Computed values

Within DFT (r2SCAN), CaAu4Si [Cmcm] is found to have a unit cell volume of 458.6 Å³ and a number of atoms in the cell of 24.
Within DFT-PBEsol, TaNbC2 [P-6m2] is found to have a unit-cell volume (4 atoms) of 45.29 Å³.
Within PET-OMat-S (machine-learned potential), ScTiNi2 [P4/mmm] is found to have a unit cell volume (4 atoms) of 59.25 Å³.
Within hybrid DFT (HSE06), B1 CdO is found to have a unit-cell volume of 104.2 Å³ and a number of formula units Z of 4.
Within DFT (r2SCAN), β1-NiZn [P4/mmm] is found to have a cell volume V of 23.12 Å³, a number of formula units Z of 1 and a volume per atom of 11.56 Å³.
Within SevenNet-l3i5+D3(BJ) (machine-learned potential), YTaBr7Cl [P1] is found to have a cell volume V of 320.7 Å³ and a number of formula units Z of 1.
GdB2 [P6/mmm] was studied in DFT-PBEsol, where its unit cell volume (Z = 1) equals 36.07 Å³.
Ag2Bi2S3Cl2 [P-1] was studied in DFT (r2SCAN), where its unit cell volume (Z = 4) equals 877.3 Å³.